First-principles data

## HfGa5 in Cmmm, no. 65
DFT (LDA) results
density of states within about 0.2 eV of the Fermi energy: 0.445 states/eV per atom

## LaGe in P6_3/mmc, no. 194, starting model isostructural with NiAs
DFT-PBEsol results
density of states within about 0.2 eV of the Fermi energy: 1.171 states/eV per atom
structural energy difference relative to the Cmcm form: 432.0 meV/atom

## (110) Ta5Ru surface in P4/mmm, no. 123, film thickness 9.1 Å
r²SCAN+SOC results
density of states within about 0.2 eV of the Fermi energy: 1.032 states/eV per atom

## TiNiCuAl in F-43m, no. 216, biaxially strained by +1% in the (001) plane, cell otherwise fixed
hybrid DFT (HSE06) results
density of states within about 0.2 eV of the Fermi energy: 0.333 states/eV per atom
Fermi velocity averaged over the Fermi surface: 4.304 10⁵ m/s
total energy per atom referenced to zero strain: 2.730 meV/atom
⟨σ_∥⟩ (tension positive): 3.273 GPa

## AgLaSn in P6_3/mmc, no. 194, keeping the MgLaSn lattice
r²SCAN+SOC results
density of states within about 0.2 eV of the Fermi energy: 0.369 states/eV per atom

## Ir3Au in I4/mmm, no. 139
SCAN results
density of states within about 0.2 eV of the Fermi energy: 1.038 states/eV per atom
Fermi velocity averaged over the Fermi surface: 4.032 10⁵ m/s

## RhSn2 in I4/mcm, no. 140
optB88-vdW results
density of states within about 0.2 eV of the Fermi energy: 0.447 states/eV per atom

## ZrTaSe2Te2 in P-3m1, at 1.5 GPa
rVV10 results
density of states within about 0.2 eV of the Fermi energy: 0.507 states/eV per atom